DFT results

Q: What does DFT (PBE) give for CoCu2Ni2 (I4/mmm) (remark: other calculations of this phase find no net moment)?
A: The net moment per formula unit is 2.65 μB.

Q: What does DFT (r2SCAN) give for BiClO2Pb (P4/mmm)?
A: The total spin moment is 0.00 μB per formula unit.

Task: estimate the DFT (r2SCAN) result for GeHf2P (P63/mmc).
Answer: magnetic moment 0.00 μB/formula unit

Q: What does DFT (r2SCAN) give for CsGeH3 (R3m)?
A: The net moment per formula unit is 0.00 μB.